r2SCAN+U predicts that PrMn2O5 (Pbam) has a me* along c of 2.2 mₑ and an electron effective mass along a of 25 mₑ.
r2SCAN gives Rb2TlAsF6 (R3) an effective mass of electrons in the (001) plane of 0.86 mₑ and a me* along c of 0.98 mₑ.
r2SCAN+U gives Sr2Ti2O5 (#9) an electron effective mass along b of 0.63 mₑ, a me* (3° from [001]) of 0.88 mₑ and an effective mass of electrons at an angle of 3° to the normal of the (100) plane of 3.5 mₑ.
r2SCAN+rVV10 predicts that LiCaBrCl2 (#11) has a me* at 2° from [101] of 1.4 mₑ, an electron effective mass along b of 1.5 mₑ and a me* at 2° from [10−1] of 2.2 mₑ.
r2SCAN predicts that AgCrSe2 (P63/mmc) has an effective mass of electrons in the (001) plane of 0.54 mₑ and a me* along c of 1.7 mₑ.
r2SCAN predicts that LaPtCrO6 (#163) has an effective mass of electrons in the (001) plane of 2.4 mₑ and a me* along c of 40 mₑ.
r2SCAN+rVV10 predicts that NaAlTeS (#9) has a me* (10° from [001]) of 0.29 mₑ and an electron mass transverse to that direction of 0.28 mₑ.
r2SCAN+rVV10 gives RbCeAgS3 (Cmcm) an electron effective mass along a of 35 mₑ.
r2SCAN+rVV10 predicts that PbHfCl6 (#163) has an effective mass of electrons in the (001) plane of 9.8 mₑ and a me* along c of 16 mₑ.
r2SCAN predicts that Mg6CdZnO8 (P4/mmm) has an effective mass of electrons in the (001) plane of 0.33 mₑ and a me* along c of 0.37 mₑ.
r2SCAN+rVV10 predicts that K2Cu2ZrTe4 (#21) has an electron effective mass along a of 0.42 mₑ, a me* along c of 0.52 mₑ and an electron effective mass along b of 2.3 mₑ.
r2SCAN+U predicts that Na4NiPd3O8 (#12) has a me* at 25° from [101] of 0.41 mₑ, a me* at 13° from [10−1] of 0.94 mₑ and an electron effective mass along b of 1.1 mₑ.
r2SCAN gives BaLaGaO4 (P21/m) an electron effective mass along b of 0.53 mₑ, a me* (5° from [001]) of 0.74 mₑ and an effective mass of electrons at an angle of 5° to the normal of the (100) plane of 1.7 mₑ.
r2SCAN+rVV10 predicts that C21H15FO2 (P21) has a me* at 4° from [10−1] of 6.8 mₑ, a me* at 19° from [101] of 10 mₑ and an electron effective mass along b of 32 mₑ.
r2SCAN+U gives K2MgNiF6 (#123) an effective mass of electrons in the (001) plane of 2.9 mₑ.
r2SCAN gives EuRuO4 (#60) an electron effective mass along a of 4.1 mₑ and a me* along c of 8.4 mₑ.
r2SCAN gives Na2PuSbS4 (P2/m) a me* at 6° from [101] of 8.6 mₑ, an electron effective mass along b of 11 mₑ and a me* at 6° from [10−1] of 31 mₑ.
r2SCAN gives AlSiO3 (#162) an effective mass of electrons in the (001) plane of 3.3 mₑ and a me* along c of 2.7 mₑ.
r2SCAN gives Ba4Ta2O9 (#165) an effective mass of electrons in the (001) plane of 4.4 mₑ and a me* along c of 0.59 mₑ.
r2SCAN predicts that KIn(BF4)2 (#147) has an effective mass of electrons in the (001) plane of 0.97 mₑ and a me* along c of 0.78 mₑ.
r2SCAN+rVV10 gives molybdic anhydride-II an electron effective mass along a of 0.60 mₑ and an electron effective mass along b of 0.91 mₑ.
r2SCAN+rVV10 predicts that C16H12Cl2N4Zn (#2) has an electron effective mass at 14° from the b axis of 1.5 mₑ and an effective mass of electrons at an angle of 14° to the normal of the (100) plane of 3.8 mₑ.
r2SCAN+rVV10 predicts that K3SnGe2Br9 (#164) has an effective mass of electrons in the (001) plane of 0.27 mₑ and a me* along c of 0.22 mₑ.
r2SCAN+rVV10 predicts that BiPuCl6 (#148) has an effective mass of electrons in the (001) plane of 8.3 mₑ and a me* along c of 6.1 mₑ.
r2SCAN+U gives NaNiCo3O8 (C2/m) an electron effective mass along b of 4.1 mₑ and an electron effective mass along a of 5.0 mₑ.
r2SCAN gives Ba4MnN4 (#2) a me* at 2° from [011] of 0.40 mₑ, an effective mass of electrons at an angle of 2° to the normal of the (100) plane of 1.9 mₑ and a me* at 17° from [01−1] of 4.4 mₑ.
r2SCAN gives MgSiAsP (#9) an electron m* at 2° relative to the a axis of 0.35 mₑ, an electron effective mass along b of 0.35 mₑ and an electron mass 2° off the ab-plane normal of 0.40 mₑ.
r2SCAN predicts that KZn2(BO3)Cl2 (#155) has an effective mass of electrons in the (001) plane of 0.51 mₑ and a me* along c of 0.53 mₑ.
r2SCAN+rVV10 predicts that Rb2SnCl4F2 (C2/m) has an electron effective mass along b of 0.52 mₑ, an electron m* at 13° relative to the a axis of 1.1 mₑ and an electron mass 13° off the ab-plane normal of 2.0 mₑ.
r2SCAN+rVV10 predicts that K2CeAu2Se4 (#12) has an electron effective mass along b of 7.0 mₑ.
r2SCAN predicts that ScMnAsO (#129) has an effective mass of electrons in the (001) plane of 2.8 mₑ and a me* along c of 1.9 mₑ.
r2SCAN gives MgInGaO4 (#160) an effective mass of electrons in the (001) plane of 0.28 mₑ and a me* along c of 0.29 mₑ.